r2SCAN+D4 run on Sb4O5F2 (P2_1/c) finished: unit cell volume = 396.0 Å³, number of formula units Z = 2
r²SCAN run on trigonal Te (P3221) finished: unit cell volume = 107.1 Å³, number of atoms in the cell = 3, volume per atom = 35.70 Å³